{"compound": "Ag2 Mn2 S6 Ta1", "space_group": "C2/m, No. 12", "method": "r2SCAN meta-GGA", "remark": "has imaginary modes; without LO-TO splitting", "maximum zone-center phonon frequency (no LO-TO splitting) [cm^-1]": 375}
{"compound": "Cr3Si (trichromium silicide)", "space_group": "Fm-3m, No. 225", "system": "[001] axis strained uniaxially by +1.6%", "method": "SevenNet-0 (machine-learned potential)", "remark": "without LO-TO splitting", "maximum zone-center phonon frequency (no LO-TO splitting) [cm^-1]": 320}
{"compound": "Ag1 Sr2", "space_group": "Pnnm, No. 58", "method": "r2SCAN meta-GGA", "remark": "without LO-TO splitting", "maximum zone-center phonon frequency (no LO-TO splitting) [cm^-1]": 124}
{"compound": "Fe6 Si1 Zn1", "space_group": "P4/mmm, No. 123", "system": "lattice fixed to that of Fe6SnSi", "method": "GGA-PBEsol", "remark": "without LO-TO splitting", "maximum zone-center phonon frequency (no LO-TO splitting) [cm^-1]": 313}